Calculated properties

formula & symmetry & theory & remark & enthalpy of formation [eV per atom] \\
\hline
Sr3Ga2As4 & C2/m & rMS-RPBEl & doubtful: it includes the strain energy of another functional's geometry & -0.8 \\
La2HfZrPt2 & Ibam & DFT-r2SCAN & - & -0.9 \\
Cs3Rb3VI8 & R-3m & r2SCAN+U+rVV10 & - & -1.5 \\
rubidium gadolinium telluride RbGdTe$_2$ & #166 & r2SCAN+rVV10 & - & -1.6 \\